* BaAg2SbTe4 in I222: r²SCAN+rVV10 Vzz at the Sb nucleus 1.34 ×10²¹ V/m², electric field gradient asymmetry η at the antimony nucleus 0.23, absolute value of the nuclear quadrupole coupling constant of antimony 17.5 MHz, highest pure quadrupole resonance frequency of antimony 5.21 MHz, Vzz at the Te nucleus 42.5 ×10²¹ V/m², electric field gradient asymmetry η at the tellurium nucleus 0.88
* Ag5SbO4Te in P4/nmm, no. 129: DFT-PBEsol average DOS within approximately ±0.4 eV of the Fermi level 0.090 states/eV per atom
* V2O in P-3m1: DFT-r2SCAN atomic volume 10.4 Å³/atom
* Rb3ZnF6 in P-1, no. 2: PET-MAD-S 1.6 (machine-learned potential) bulk modulus B0 38 GPa